DFT results

r2SCAN run on Au3In2 finished: volume change on formation from the elements = 0.81 %, enthalpy of formation = -104.15 kJ/mol, signed distance to the convex hull of competing phases (negative if stable) = -3.55 kJ/mol